compound  space group  theory  result
NaNbSiO₅  P2₁/c  r2SCAN+rVV10  magnetic moment 0.0 Bohr magnetons per atom
Bi₄O₅I₂  P2₁  r2SCAN  electron effective mass 0.68 m_e